Fe5GaAl2 in I4/mmm by DFT (r2SCAN) → magnetisation μ_0M 1.40 T, spin polarization at the Fermi level -44 %
beta-Si₃N₄ in P6₃/m, P_Si–P_Si center by hybrid DFT (HSE06) (remark: P_Si–P_Si(-6) may not be converged; some electrons of P_Si–P_Si(-6) may be the host's own) → total magnetic moment in charge state -6 0 μ_B
Pd(100)/single-layer GeSe junction by r²SCAN+rVV10 (remark: the sheet didn't stay whole) → rigid work of separation 3.08 J/m², contact work function 5.17 eV, vacuum level (VL) shift due to the added sheet -0.971 eV
monoclinic In₂VF₆ in C2/m, spin-unpolarized by LDA+U (remark: doubtful: it includes the strain energy of another functional's geometry) → energy relative to the ferromagnetically initialized configuration 1143 meV per V atom
1T-TaS₂/single-layer HfSe₂ junction by r²SCAN+rVV10 with HSE06 band edges (remark: this method failed a lab check: a barrier's change between two contacts, against spectra) → n-type SBH 0.487 eV, p-type SBH 0.649 eV
tetragonal BaZn₂GeSi in I4mm by DFT (r2SCAN) → density of electronic states g(E) within roughly 0.2 eV on either side of the Fermi level 0.175 states/eV per atom
L12 Ni3Pt in Pm-3m by DFT (r2SCAN) → optical dielectric constant (real part, 633 nm) -14, imaginary permittivity ε″ at 633 nm 24
TeSeBr in P-1 by hybrid DFT (HSE06) → calculated E_g 0.23 eV